Calculated properties

Crystal  Space group  System  Method  Remark  Result
hexagonal ZrCoGa  P6̄2m, no. 189  -  DFT-PBE  -  magnetic moment 0.0 μ_B/atom
hexagonal Ba₂Mn₂Bi₂O  P6₃/mmc, no. 194  -  DFT-HSE06  not the ground state  largest local spin magnetic moment μ_spin 3.849 μB
tetragonal Cd₄BeS₅  I4̄, no. 82  -  a calculation of effective masses (r2SCAN on HSE06's structure, without spin-orbit coupling)  -  smallest principal effective mass of holes 0.98 mₑ; hole effective mass in the heaviest direction 1.09 mₑ; vertical energy spacing from the valence band edge to the next band below 0.00 eV; smallest r²SCAN direct gap between the first and second conduction bands near the band edge 2.78 eV; minimum energy spacing between the highest and second-highest valence bands near the band edge 0.00 eV
Lu7Pd3  P63mc  no spin  DFT-r2SCAN  -  average volume per atom 25 Å3/atom